## rhombohedral La3Pd8Ag in R3m, #160
r2SCAN results
remark: metallic, and in good metals electrons carry most of the heat
bulk over shear modulus: 3.29
longitudinal sound speed: 3.95 km/s
transverse sound speed: 1.84 km/s
mean sound speed: 2.07 km/s
Debye temperature: 230 K
minimum lattice thermal conductivity: 0.59 W/(m K)

## monoclinic NbSeBr3 in P2/c, #13
r²SCAN+rVV10 results
bulk over shear modulus: 2.78
longitudinal sound speed: 2.30 km/s
transverse sound speed: 1.13 km/s
mean sound speed: 1.27 km/s
Debye temperature: 124 K
minimum lattice thermal conductivity: 0.27 W/(m K)